At the r²SCAN + SOC level, hole carriers in Na3RuH7 (P42/mnm) (remark: The holes are so heavy that they may hop rather than move in bands, which the calculation assumes) shows a thermoelectric power at 600 K and a carrier density of 1e+18 cm⁻³ of 882 μV K⁻¹, a thermoelectric power at 600 K and a carrier density of 1e+19 cm⁻³ of 684 μV K⁻¹, a thermoelectric power at 600 K and a carrier density of 1e+20 cm⁻³ of 486 μV K⁻¹ and a thermoelectric power at 600 K and a carrier density of 1e+21 cm⁻³ of 286 μV K⁻¹. According to PBEsol+DMFT at 600 K with a fixed double counting, Co3Ga (P63/mmc) (double counting: fixed, bands: pbesol, kelvin: 600) has a share of the density of states projected onto magnetic ions at the poorer gap edge in dynamical mean-field theory (0 if there is no gap or a wide band sets it) of 0.00 %. At the r2SCAN level, HfFeRhSn (F-43m) shows a fractional change in magnetic moment per fractional change in volume of 1.70 and a K of 165 GPa. According to r²SCAN+U, MgMnF4 (P21/c) has a magnitude of the Mn quadrupole coupling constant of 29.8 MHz and a highest NQR transition frequency for Mn of 8.90 MHz. At the r²SCAN+rVV10 level, FeNbTe3 (P21/m) (remark: may be too low, without LO-TO splitting) shows a highest phonon frequency ω_max of 272 cm⁻¹. At the r²SCAN + SOC level, BiSb3Te3S3 (Cm) (remark: The undoped crystal's own electrons and holes change the coefficient by 10 μV/K or more up to 10¹⁸ per cm³ at 300 K, up to 10¹⁹ at 600 K and up to 10¹⁹ at 900 K, and the second set's often at heavier doping and lower temperature too. Those values, of which some even have their sign reversed, hang on the gap, and on giving electrons and holes the same relaxation time. r2SCAN usually makes a gap too narrow. HSE06 gives these bands a gap of 0.27 eV) shows an intrinsic Seebeck coefficient at room temperature with DOS scattering of -3 μV K⁻¹, an intrinsic Seebeck coefficient at 600 K with DOS scattering of -7 μV K⁻¹ and an intrinsic Seebeck coefficient at 900 K with DOS scattering of -18 μV K⁻¹. At the r²SCAN with HSE06 band edges level, antisite germanium on the zinc sublattice (GeZn) in stannite-type Cu2ZnGeS4 (in the growth that favours it most) (remark: further charges may be stable) shows an E_f(q = +2, E_F = E_VBM) of 0.12 eV, an E_f(q = +1, E_F = E_VBM) of 0.49 eV and an E_f(q = 0, E_F = E_VBM) of 1.11 eV. At the r2SCAN level, Ni3Zn (I4/mmm) shows a magnetization M of 0.39 Bohr magnetons per atom. At the r2SCAN level, SrIn2F8 (C2/m) shows a ∂E_g/∂p of 57.0 meV/GPa, a computed volumetric deformation potential of the energy gap of -5.97 eV, a computed direct-gap volume deformation potential a_V of -5.94 eV and a K of 105 GPa. At the r2SCAN level, Cs2RuCl2F4 (Fmmm) shows a ⟨μ_spin(Ru)⟩ including induced moments of 2 μB. According to r²SCAN+U shifted to the HSE06 gap, Ba2MnSi2O7 (P42/mnm) has a long-wavelength index of refraction of 1.70, an ε_inf of 2.87, an index of refraction at 589 nm of 1.71, a static electronic birefringence of 0.002, an optical anisotropy Δn (589 nm) of 0.002 and a reciprocal dispersive power of 55. At the PBEsol+D3(BJ) level, GaBP2 (P-4m2) shows a stiffness matrix element C44 of 97.56 GPa, a ν_H of 0.231, an empirically estimated Vickers hardness of 12.26 GPa, a longitudinal wave speed c_L in a polycrystal of 7.767 km/s, a S-wave velocity of the polycrystalline material of 4.594 km/s and a Debye temperature from elastic constants of 609.2 K.